compound  space group  case  method  average distance from each atom to its closest neighbor [angstrom]  shortest O–neighbor distance in the first coordination shell [angstrom]  distance from O to its farthest first-shell neighbor [angstrom]
AlInCu2O4  P2/m, #10  +1% biaxial strain in the (100) plane, other dimensions held  r²SCAN  1.906  1.858  2.189